- ZrWCoSi$_2$ in I-4m2, tetragonal, (110) plane strained biaxially by +1.5%: DFT-HSE06 (remark: doubtful) minimum optical phonon frequency ω$_{min}$ at the Γ point (imaginary modes negative) 118.8 cm^-1
- wurtzite ZnS in P6$_3$mc, hexagonal: HSEsol net magnetic moment μ 0.0 μ_B/atom
- Y$_2$Ni$_3$P in Fmmm, orthorhombic: DFT-r2SCAN interband imaginary permittivity ε″ at 3 eV 8.5, interband imaginary permittivity ε″ at 5 eV 6.7
- Bi$_2$Si$_2$O$_7$ in C2/m, monoclinic: DFT-HSE06 high-frequency relative permittivity 3.82, refractive index 1.95, refractive index anisotropy (Δn) 0.139, below-bandgap Fresnel reflectance 0.104, electronic polarizability α$_e$ 17.6 Å³ per formula unit
- BaAu$_2$SnSe$_3$S in P1, triclinic, holes: r2SCAN + spin-orbit coupling (remark: The undoped crystal's own electrons and holes change the coefficient by 10 μV/K or more up to 10¹⁸ per cm³ at 900 K, and the second set's often at heavier doping and lower temperature too. Those values hang on the gap, and on giving electrons and holes the same relaxation time. r2SCAN usually makes a gap too narrow. HSE06 gives these bands a gap of 1.29 eV) Seebeck coefficient at 300 K and a carrier concentration of 1e+18 cm⁻³ 444 μV K⁻¹, Seebeck coefficient at 300 K and a carrier concentration of 1e+19 cm⁻³ 250 μV K⁻¹, Seebeck coefficient at 300 K and a carrier concentration of 1e+20 cm⁻³ 87 μV K⁻¹, Seebeck coefficient at 300 K and a carrier concentration of 1e+21 cm⁻³ 17 μV K⁻¹
- YTaCo$_2$Sb$_2$ in Pmn2$_1$, orthorhombic: DFT-HSE06 calculated band gap 1.4 eV
- Cr$_3$FeAl$_2$ in P4mm, tetragonal: DFT-r2SCAN interband imaginary permittivity ε″ at 0.5 eV 37, interband imaginary permittivity ε″ at 0.75 eV 41, interband imaginary permittivity ε″ at 1 eV 27, interband imaginary permittivity ε″ at 1.25 eV 28, interband imaginary permittivity ε″ at 1.5 eV 25, interband imaginary permittivity ε″ at 2 eV 25
- calcium-ferrite-type CaGa$_2$O$_4$ in Pnma, orthorhombic: DFT-r2SCAN shear modulus μ 103 GPa, E-modulus 261 GPa